Computed values

Formula	Functional	Electron barrier from the lower sheet into the upper [eV]
WSi2N4 on HfNCl	r²SCAN+rVV10 with HSE06 band edges	1.191